{"formula": "bcc Mo(110) with an orthorhombic LaScO₃(100) overlayer", "xc": "r²SCAN+rVV10", "remark": "this method missed its lab check", "film's out-of-plane static permittivity": 27.9}